Simulation summary

formula, symmetry, case, method, remark, result
Cu2Si2AsP3, C2, at 300 K, r²SCAN, "metallic, and in good metals electrons carry most of the heat; the lattice part leaves out scattering by electrons, so may be too high", phononic part of the thermal conductivity 11 W/m·K; lattice thermal conductivity κ_l in the absence of isotopic disorder 11 W/m·K; polycrystalline lattice thermal conductivity (100 nm grain size) 5.3 W/m·K; lattice component of thermal diffusivity 5.5 mm²/s; C_V 1.96 MJ/(m³ K); heat-capacity-weighted anharmonic linewidth (% of frequency) 0.99
trigonal Zn3MnS4, P3m1, temp. 300 K, r²SCAN, -, lattice thermal conductivity along the a axis 23 W/m·K; lattice thermal conductivity κ_l in the b direction 23 W/m·K; lattice part of the thermal conductivity along c 19 W/m·K
tetragonal aluminum thiophosphate, P-42c, temp. 300 K, r2SCAN+rVV10, -, lattice thermal conductivity along the a axis 6.5 W/m·K; lattice thermal conductivity κ_l in the b direction 6.5 W/m·K; lattice part of the thermal conductivity along c 0.74 W/m·K
orthorhombic Sr2CaO3, Fddd, temp. 300 K, r²SCAN, -, phononic part of the thermal conductivity 6.2 W/m·K; lattice thermal conductivity κ_l in the absence of isotopic disorder 6.2 W/m·K; polycrystalline lattice thermal conductivity (100 nm grain size) 3.3 W/m·K; lattice component of thermal diffusivity 2.7 mm²/s; C_V 2.28 MJ/(m³ K); heat-capacity-weighted anharmonic linewidth (% of frequency) 2.8
orthorhombic Ag2SiTe3, Cmc21, temp. 300 K, r2SCAN+rVV10, -, phononic part of the thermal conductivity 0.53 W/m·K; lattice thermal conductivity κ_l in the absence of isotopic disorder 0.54 W/m·K; polycrystalline lattice thermal conductivity (100 nm grain size) 0.40 W/m·K; lattice component of thermal diffusivity 0.41 mm²/s; C_V 1.32 MJ/(m³ K); heat-capacity-weighted anharmonic linewidth (% of frequency) 6.5
orthorhombic BaAuSF, Cmme, temp. 300 K, r²SCAN, -, lattice thermal conductivity along the a axis 3.0 W/m·K; lattice thermal conductivity κ_l in the b direction 2.7 W/m·K; lattice part of the thermal conductivity along c 1.7 W/m·K
orthorhombic MgB2C2, Pnnm, temp. 600 K, r²SCAN, -, phononic part of the thermal conductivity 30 W/m·K; lattice thermal conductivity κ_l in the absence of isotopic disorder 33 W/m·K; polycrystalline lattice thermal conductivity (100 nm grain size) 25 W/m·K; lattice component of thermal diffusivity 8.4 mm²/s; C_V 3.57 MJ/(m³ K); heat-capacity-weighted anharmonic linewidth (% of frequency) 1.7
CuScZrSe4, Imma, at 600 K, r²SCAN, -, lattice thermal conductivity along the a axis 2.0 W/m·K; lattice thermal conductivity κ_l in the b direction 1.9 W/m·K; lattice part of the thermal conductivity along c 1.8 W/m·K
triclinic Mn2FeGaO6, P1, temp. 300 K, r2SCAN+U, -, lattice thermal conductivity along the a axis 7.6 W/m·K; lattice thermal conductivity κ_l in the b direction 7.6 W/m·K; lattice part of the thermal conductivity along c 8.5 W/m·K
monoclinic CuSi2P3, Cc, temp. 600 K, r²SCAN, -, phononic part of the thermal conductivity 11 W/m·K; lattice thermal conductivity κ_l in the absence of isotopic disorder 11 W/m·K; polycrystalline lattice thermal conductivity (100 nm grain size) 4.4 W/m·K; lattice component of thermal diffusivity 4.9 mm²/s; C_V 2.20 MJ/(m³ K); heat-capacity-weighted anharmonic linewidth (% of frequency) 1.5
LiNbO3-type zinc metagermanate, R3c, temp. 600 K, r²SCAN, -, lattice thermal conductivity along the a axis 5.0 W/m·K; lattice thermal conductivity κ_l in the b direction 5.0 W/m·K; lattice part of the thermal conductivity along c 5.2 W/m·K
monoclinic MnPtSbO6, C2/c, temp. 600 K, r2SCAN+U, -, lattice thermal conductivity along the a axis 6.9 W/m·K; lattice thermal conductivity κ_l in the b direction 7.0 W/m·K; lattice part of the thermal conductivity along c 3.6 W/m·K